Simulation summary

DFT (r2SCAN) run on Al₁₁Co₄ (P1̄, no. 2) finished: ε1 at 633 nm = 8.4, absorptive part ε2 of the complex permittivity for 633 nm light = 22
DFT (r2SCAN) run on Sn₇Ni₂Ba₃ (Cmmm, no. 65) finished: ε1 at 633 nm = -0.99, absorptive part ε2 of the complex permittivity for 633 nm light = 16